When Ra2SmBiO6 in Fm-3m, no. 225 is calculated with r2SCAN meta-GGA, the mass density is 8.90 g/cm³ and the formation energy with respect to competing phases is -111 meV/atom.